Calculated properties

According to DFT (PBEsol), monoclinic Ta2NiRh (P2/m, No. 10) (superlattice, 4/4 stacking) has a formation enthalpy of -0.30 eV per atom. According to DFT (PBEsol), trigonal RbAu3Te2 (P-3m1, No. 164) has a formation enthalpy of -0.27 eV per atom. In experiments on FeMoO4 (phase not stated), the formation enthalpy is -1075 kJ/mol, or -1.8569 eV/atom (298 K). At the r2SCAN+U level, orthorhombic iron(II) molybdate (Cmmm, No. 65) shows a formation enthalpy of -1.86 eV per atom. At the optB86b-vdW level, tetragonal Sr2Ir2InSi (P4mm, No. 99) shows a formation enthalpy of -0.53 eV per atom. According to r2SCAN meta-GGA, hexagonal ZnGa2SnO6 (P63mc, No. 186) (spin-paired calculation) has a formation enthalpy of -1.91 eV per atom. At the r2SCAN meta-GGA level, Sc6GeTe5 (C2/m) shows a formation enthalpy of -1.29 eV per atom. At the r2SCAN+rVV10 level, rhombohedral CdGaSbS (R3m, No. 160) shows a formation enthalpy of -0.48 eV per atom. According to r2SCAN meta-GGA, tetragonal aluminum tantalate (I41/a, No. 88) has a formation enthalpy of -3.15 eV per atom. At the r2SCAN meta-GGA level, tetragonal Sc2Zn2Ga (P4/mbm, No. 127) shows a formation enthalpy of -0.45 eV per atom. At the r2SCAN meta-GGA level, tetragonal GdPd2Ag (P4/mmm, No. 123) shows a formation enthalpy of -0.64 eV per atom. At the r2SCAN meta-GGA level, Ca3AsBr3 (Pm-3m) shows a formation enthalpy of -2.05 eV per atom. At the r2SCAN meta-GGA level, tetragonal TaCu2 (I4/mmm, No. 139) shows a formation enthalpy of 0.11 eV per atom. At the B3LYP level, haydeeite (Cu3Mg(OH)6Cl2) shows a formation enthalpy of -1.20 eV per atom. At the vdW-DF2 level, monoclinic TiSn2S6 (C2/m, No. 12) shows a formation enthalpy of -0.72 eV per atom. At the r2SCAN meta-GGA level, monoclinic NaLiZrSe3 (C2/m, No. 12) shows a formation enthalpy of -1.54 eV per atom. At the r2SCAN+rVV10 level, Rb2PbHgCl6 (R-3) shows a formation enthalpy of -1.61 eV per atom. At the r2SCAN meta-GGA level, Ba8Au2P (C2/m) shows a formation enthalpy of -0.55 eV per atom. Experiment gives MnSiO3 (P-1) a formation enthalpy of -1321.6 kJ/mol (rhodonite, 298.15 K). At the r2SCAN+U level, rhodonite (manganese metasilicate) (P-1, No. 2) shows a formation enthalpy of -2.71 eV per atom. At the r2SCAN meta-GGA level, NaMgN (P4/nmm) shows a formation enthalpy of -0.45 eV per atom. At the r2SCAN meta-GGA level, triclinic KSn(SO4)F (P-1, No. 2) shows a formation enthalpy of -1.91 eV per atom. At the r2SCAN meta-GGA level, triclinic Li2CaMg4Al2N6 (P-1, No. 2) shows a formation enthalpy of -1.02 eV per atom. According to r2SCAN+rVV10, rhombohedral GaAlS3 (R3m, No. 160) has a formation enthalpy of -1.03 eV per atom. At the r2SCAN+D3(BJ) level, Ca3InO (Pm-3m) shows a formation enthalpy of -1.62 eV per atom. According to r2SCAN meta-GGA, hexagonal Tb3CuGeSe7 (P63, No. 173) has a formation enthalpy of -1.50 eV per atom.